Zn2SSe (space group P3m1) was studied in Stillinger-Weber (force field), where its volume of the conventional unit cell (4 atoms) equals 85.66 Å³. Within PBEsol, cubic intermetallic Sr$_2$Pb (space group Fm$\bar{3}$m, No. 225) is found to have a volume of the conventional unit cell of 509.4 Å³, a number of formula units Z of 4 and a volume per atom of 42.45 Å³. Bi2SeS2 (space group Pm) was studied in PBE+D3(BJ), where its volume of the conventional unit cell (Z = 2) equals 264.5 Å³ and its volume per atom equals 26.45 Å³. Within r²SCAN+U, Mg6VO8 (space group Fm-3m) is found to have a volume of the conventional unit cell of 592.8 Å³ and a number of formula units Z of 4. Within PBEsol, B3NPAs (space group P3m1) is found to have a volume of the conventional unit cell of 62.15 Å³ and a number of formula units Z of 1. Within PBE, tetragonal lead calcium ruthenium oxide PbCaRu$_2$O$_6$ (space group I$\bar{4}$2m, No. 121) is found to have a volume of the conventional unit cell (20 atoms) of 243.2 Å³ and a volume per atom of 12.16 Å³. Within r²SCAN, orthorhombic intermetallic V$_3$Zn (space group Cmmm, No. 65) is found to have a volume of the conventional unit cell (Z = 2) of 107.0 Å³ and a volume per atom of 13.38 Å³. Within r²SCAN, orthorhombic intermetallic YNi$_2$Ga$_3$ (space group Cmcm, No. 63) is found to have a volume of the conventional unit cell of 377.3 Å³ and a number of formula units Z of 4. caesium silver antimony chloride double perovskite (space group Fm$\bar{3}$m, No. 225) was studied in CHGNet 0.3.0 (machine-learned potential), where its volume of the conventional unit cell equals 1273 Å³ and its number of atoms in the cell equals 40. Y2Pt2Zn15 (space group R-3m) was studied in r²SCAN, where its volume of the conventional unit cell (hexagonal axes, Z = 3) equals 886.9 Å³. Within AM05, TiPdNiSn (space group F-43m) is found to have a volume of the conventional unit cell (16 atoms) of 240.8 Å³. Within HSEsol, orthorhombic lithium barium aluminum telluride Li$_3$BaAlTe$_4$ (space group I222, No. 23) is found to have a volume of the conventional unit cell (18 atoms) of 503.6 Å³.